Computed values

r²SCAN+rVV10 gives C14H18Br4GeN2 (space group Cmce, No. 64) a size of the Ge NMR quadrupolar coupling CQ of 5.45 MHz, a highest Ge NQR frequency of 0.879 MHz, a Br-site Vzz of 45.8 ×10²¹ V/m², a ηQ(Br) of 0.07, a size of the Br NMR quadrupolar coupling CQ of 342 MHz and a highest Br NQR frequency of 171 MHz.